First-principles data

Within r2SCAN meta-GGA, GdCuO<sub>2</sub> in R-3m (remark: with a gain too small to trust) is found to have a period of the spin spiral of 11 Å, an angle from collinear of the spiral's nearest spins that turn of 61 ° and a twist of the spin spiral of 329 ° per nm.